formula  space group  functional  result
intermetallic Ag3In  P6_3/mmc, No. 194  r²SCAN  intraband plasma frequency 7.89 eV; RMS Fermi velocity 12.0 ×10⁵ m/s; product of resistivity and mean free path 9.97 ×10⁻¹⁶ Ω m²; lowest free-carrier plasma energy 7.66 eV; maximum plasma frequency 8.33 eV; resistivity scaling figure of merit ρλ for the best axis 9.13 ×10⁻¹⁶ Ω m²
CaAu11Ge (calcium gold germanide)  C2/m, No. 12  r²SCAN  intraband plasma frequency 4.83 eV; RMS Fermi velocity 7.60 ×10⁵ m/s; product of resistivity and mean free path 17.0 ×10⁻¹⁶ Ω m²; lowest free-carrier plasma energy 4.58 eV; maximum plasma frequency 5.20 eV; resistivity scaling figure of merit ρλ for the best axis 15.4 ×10⁻¹⁶ Ω m²
intermetallic La3FeAg  C2/m, No. 12  r²SCAN  intraband plasma frequency 2.04 eV; RMS Fermi velocity 2.36 ×10⁵ m/s; product of resistivity and mean free path 30.2 ×10⁻¹⁶ Ω m²; lowest free-carrier plasma energy 1.90 eV; maximum plasma frequency 2.12 eV; resistivity scaling figure of merit ρλ for the best axis 27.4 ×10⁻¹⁶ Ω m²
intermetallic Am2Bi  I4/mmm, No. 139  r2SCAN+rVV10  intraband plasma frequency 2.18 eV; RMS Fermi velocity 3.26 ×10⁵ m/s; product of resistivity and mean free path 38.6 ×10⁻¹⁶ Ω m²; lowest free-carrier plasma energy 1.06 eV; maximum plasma frequency 2.56 eV; resistivity scaling figure of merit ρλ for the best axis 29.0 ×10⁻¹⁶ Ω m²
Sc6CoSn2  P-62m  r²SCAN  intraband plasma frequency 2.84 eV; RMS Fermi velocity 2.86 ×10⁵ m/s; product of resistivity and mean free path 20.3 ×10⁻¹⁶ Ω m²; lowest free-carrier plasma energy 1.63 eV; maximum plasma frequency 4.35 eV; resistivity scaling figure of merit ρλ for the best axis 9.51 ×10⁻¹⁶ Ω m²
Nb4AlGeC2  P-6m2, No. 187  r²SCAN  intraband plasma frequency 4.12 eV; RMS Fermi velocity 5.65 ×10⁵ m/s; product of resistivity and mean free path 17.5 ×10⁻¹⁶ Ω m²; lowest free-carrier plasma energy 1.87 eV; maximum plasma frequency 4.86 eV; resistivity scaling figure of merit ρλ for the best axis 12.7 ×10⁻¹⁶ Ω m²
intermetallic Y12Rh6In  Im-3, No. 204  r²SCAN  intraband plasma frequency 1.45 eV; RMS Fermi velocity 1.68 ×10⁵ m/s; product of resistivity and mean free path 43.0 ×10⁻¹⁶ Ω m²
intermetallic Ce2GaAl5  Amm2, No. 38  r²SCAN  intraband plasma frequency 2.43 eV; RMS Fermi velocity 2.74 ×10⁵ m/s; product of resistivity and mean free path 26.2 ×10⁻¹⁶ Ω m²; lowest free-carrier plasma energy 1.71 eV; maximum plasma frequency 3.43 eV; resistivity scaling figure of merit ρλ for the best axis 15.0 ×10⁻¹⁶ Ω m²
Zr3IrAu2Zn3  P-62m  r²SCAN  intraband plasma frequency 3.02 eV; RMS Fermi velocity 3.49 ×10⁵ m/s; product of resistivity and mean free path 21.7 ×10⁻¹⁶ Ω m²; lowest free-carrier plasma energy 2.28 eV; maximum plasma frequency 4.13 eV; resistivity scaling figure of merit ρλ for the best axis 11.3 ×10⁻¹⁶ Ω m²
AuGaTe4 (gold gallium telluride)  C2/m, No. 12  r2SCAN+rVV10  intraband plasma frequency 4.84 eV; RMS Fermi velocity 8.35 ×10⁵ m/s; product of resistivity and mean free path 19.3 ×10⁻¹⁶ Ω m²; lowest free-carrier plasma energy 2.26 eV; maximum plasma frequency 5.99 eV; resistivity scaling figure of merit ρλ for the best axis 13.5 ×10⁻¹⁶ Ω m²
intermetallic Ba3Ca4  I4/mmm, No. 139  r²SCAN  intraband plasma frequency 1.75 eV; RMS Fermi velocity 2.95 ×10⁵ m/s; product of resistivity and mean free path 51.8 ×10⁻¹⁶ Ω m²; lowest free-carrier plasma energy 1.61 eV; maximum plasma frequency 1.99 eV; resistivity scaling figure of merit ρλ for the best axis 41.0 ×10⁻¹⁶ Ω m²
SrCaPd2  Amm2  r²SCAN  intraband plasma frequency 2.41 eV; RMS Fermi velocity 4.22 ×10⁵ m/s; product of resistivity and mean free path 42.0 ×10⁻¹⁶ Ω m²; lowest free-carrier plasma energy 2.17 eV; maximum plasma frequency 2.75 eV; resistivity scaling figure of merit ρλ for the best axis 30.7 ×10⁻¹⁶ Ω m²
intermetallic NiPd4Zn3  P4/mmm, No. 123  r²SCAN  intraband plasma frequency 4.66 eV; RMS Fermi velocity 4.75 ×10⁵ m/s; product of resistivity and mean free path 13.5 ×10⁻¹⁶ Ω m²; lowest free-carrier plasma energy 4.46 eV; maximum plasma frequency 4.75 eV; resistivity scaling figure of merit ρλ for the best axis 12.9 ×10⁻¹⁶ Ω m²
intermetallic NbRh  P2/m, No. 10  r²SCAN  intraband plasma frequency 5.40 eV; RMS Fermi velocity 4.27 ×10⁵ m/s; product of resistivity and mean free path 7.86 ×10⁻¹⁶ Ω m²; lowest free-carrier plasma energy 4.09 eV; maximum plasma frequency 6.07 eV; resistivity scaling figure of merit ρλ for the best axis 6.60 ×10⁻¹⁶ Ω m²
intermetallic VNi6Cu  P-6m2, No. 187  r²SCAN  intraband plasma frequency 2.43 eV; RMS Fermi velocity 1.73 ×10⁵ m/s; product of resistivity and mean free path 16.1 ×10⁻¹⁶ Ω m²; lowest free-carrier plasma energy 2.29 eV; maximum plasma frequency 2.68 eV; resistivity scaling figure of merit ρλ for the best axis 11.4 ×10⁻¹⁶ Ω m²
Sc2Rh5B2Sb  P4/mbm, No. 127  r²SCAN  intraband plasma frequency 3.69 eV; RMS Fermi velocity 5.19 ×10⁵ m/s; product of resistivity and mean free path 20.3 ×10⁻¹⁶ Ω m²; lowest free-carrier plasma energy 2.05 eV; maximum plasma frequency 5.70 eV; resistivity scaling figure of merit ρλ for the best axis 8.89 ×10⁻¹⁶ Ω m²
intermetallic Ca2Rh3Al  R-3m, No. 166  r²SCAN  intraband plasma frequency 3.87 eV; RMS Fermi velocity 4.97 ×10⁵ m/s; product of resistivity and mean free path 17.1 ×10⁻¹⁶ Ω m²; lowest free-carrier plasma energy 3.72 eV; maximum plasma frequency 4.17 eV; resistivity scaling figure of merit ρλ for the best axis 16.3 ×10⁻¹⁶ Ω m²
Pd3Au  Pmmn  r²SCAN  intraband plasma frequency 3.82 eV; RMS Fermi velocity 2.82 ×10⁵ m/s; product of resistivity and mean free path 12.3 ×10⁻¹⁶ Ω m²; lowest free-carrier plasma energy 3.38 eV; maximum plasma frequency 4.48 eV; resistivity scaling figure of merit ρλ for the best axis 10.0 ×10⁻¹⁶ Ω m²
intermetallic Y2Au4ZnIn  P4/mmm, No. 123  r²SCAN  intraband plasma frequency 6.07 eV; RMS Fermi velocity 8.06 ×10⁵ m/s; product of resistivity and mean free path 11.5 ×10⁻¹⁶ Ω m²; lowest free-carrier plasma energy 6.01 eV; maximum plasma frequency 6.21 eV; resistivity scaling figure of merit ρλ for the best axis 11.1 ×10⁻¹⁶ Ω m²
intermetallic Ca3Zn4Al2  C2/m, No. 12  r²SCAN  intraband plasma frequency 4.23 eV; RMS Fermi velocity 5.94 ×10⁵ m/s; product of resistivity and mean free path 17.5 ×10⁻¹⁶ Ω m²; lowest free-carrier plasma energy 3.60 eV; maximum plasma frequency 4.72 eV; resistivity scaling figure of merit ρλ for the best axis 14.1 ×10⁻¹⁶ Ω m²
intermetallic CaLa4Mg  P4/mmm, No. 123  r²SCAN  intraband plasma frequency 2.29 eV; RMS Fermi velocity 2.75 ×10⁵ m/s; product of resistivity and mean free path 27.7 ×10⁻¹⁶ Ω m²; lowest free-carrier plasma energy 2.17 eV; maximum plasma frequency 2.35 eV; resistivity scaling figure of merit ρλ for the best axis 26.8 ×10⁻¹⁶ Ω m²
intermetallic CaPt5  P6/mmm, No. 191  r²SCAN  intraband plasma frequency 5.02 eV; RMS Fermi velocity 5.86 ×10⁵ m/s; product of resistivity and mean free path 12.3 ×10⁻¹⁶ Ω m²; lowest free-carrier plasma energy 4.72 eV; maximum plasma frequency 5.56 eV; resistivity scaling figure of merit ρλ for the best axis 9.21 ×10⁻¹⁶ Ω m²
intermetallic ScMoAl  Amm2, No. 38  r²SCAN  intraband plasma frequency 2.59 eV; RMS Fermi velocity 2.60 ×10⁵ m/s; product of resistivity and mean free path 21.9 ×10⁻¹⁶ Ω m²; lowest free-carrier plasma energy 1.63 eV; maximum plasma frequency 3.07 eV; resistivity scaling figure of merit ρλ for the best axis 15.5 ×10⁻¹⁶ Ω m²
intermetallic K2Mg5Pb3  I4/mmm, No. 139  r²SCAN  intraband plasma frequency 1.82 eV; RMS Fermi velocity 3.23 ×10⁵ m/s; product of resistivity and mean free path 52.8 ×10⁻¹⁶ Ω m²; lowest free-carrier plasma energy 0.45 eV; maximum plasma frequency 2.21 eV; resistivity scaling figure of merit ρλ for the best axis 36.3 ×10⁻¹⁶ Ω m²
Y2Co2Si (yttrium cobalt silicide)  C2/c, No. 15  r²SCAN  intraband plasma frequency 1.98 eV; RMS Fermi velocity 2.46 ×10⁵ m/s; product of resistivity and mean free path 34.1 ×10⁻¹⁶ Ω m²; lowest free-carrier plasma energy 1.55 eV; maximum plasma frequency 2.37 eV; resistivity scaling figure of merit ρλ for the best axis 26.2 ×10⁻¹⁶ Ω m²
Ba2Ga4SnGe3 (barium gallium tin germanide)  P-4m2, No. 115  r²SCAN  intraband plasma frequency 5.44 eV; RMS Fermi velocity 9.13 ×10⁵ m/s; product of resistivity and mean free path 17.0 ×10⁻¹⁶ Ω m²; lowest free-carrier plasma energy 1.48 eV; maximum plasma frequency 6.58 eV; resistivity scaling figure of merit ρλ for the best axis 11.9 ×10⁻¹⁶ Ω m²
intermetallic Ca2Pt3In5  Cmc2_1, No. 36  r²SCAN  intraband plasma frequency 3.54 eV; RMS Fermi velocity 4.74 ×10⁵ m/s; product of resistivity and mean free path 20.2 ×10⁻¹⁶ Ω m²; lowest free-carrier plasma energy 2.40 eV; maximum plasma frequency 4.60 eV; resistivity scaling figure of merit ρλ for the best axis 12.5 ×10⁻¹⁶ Ω m²
SrAu2Si2 (strontium gold silicide)  P4/nmm, No. 129  r²SCAN  intraband plasma frequency 5.31 eV; RMS Fermi velocity 7.88 ×10⁵ m/s; product of resistivity and mean free path 14.3 ×10⁻¹⁶ Ω m²; lowest free-carrier plasma energy 4.32 eV; maximum plasma frequency 5.75 eV; resistivity scaling figure of merit ρλ for the best axis 12.4 ×10⁻¹⁶ Ω m²
intermetallic Ni4Pt  I4/m, No. 87  r²SCAN  intraband plasma frequency 6.04 eV; RMS Fermi velocity 3.84 ×10⁵ m/s; product of resistivity and mean free path 6.55 ×10⁻¹⁶ Ω m²; lowest free-carrier plasma energy 5.90 eV; maximum plasma frequency 6.11 eV; resistivity scaling figure of merit ρλ for the best axis 6.48 ×10⁻¹⁶ Ω m²
intermetallic La2Au  C2/m, No. 12  r²SCAN  intraband plasma frequency 3.06 eV; RMS Fermi velocity 3.63 ×10⁵ m/s; product of resistivity and mean free path 20.5 ×10⁻¹⁶ Ω m²; lowest free-carrier plasma energy 2.74 eV; maximum plasma frequency 3.31 eV; resistivity scaling figure of merit ρλ for the best axis 17.6 ×10⁻¹⁶ Ω m²
Sr2ScZrAs4 (strontium scandium zirconium arsenide)  P2/m, No. 10  r2SCAN+rVV10  intraband plasma frequency 2.92 eV; RMS Fermi velocity 5.07 ×10⁵ m/s; product of resistivity and mean free path 31.1 ×10⁻¹⁶ Ω m²; lowest free-carrier plasma energy 2.24 eV; maximum plasma frequency 3.22 eV; resistivity scaling figure of merit ρλ for the best axis 25.4 ×10⁻¹⁶ Ω m²
NdSb (neodymium antimonide)  P4/mmm, No. 123  r2SCAN+rVV10  intraband plasma frequency 3.97 eV; RMS Fermi velocity 7.90 ×10⁵ m/s; product of resistivity and mean free path 26.6 ×10⁻¹⁶ Ω m²; lowest free-carrier plasma energy 2.66 eV; maximum plasma frequency 5.76 eV; resistivity scaling figure of merit ρλ for the best axis 14.2 ×10⁻¹⁶ Ω m²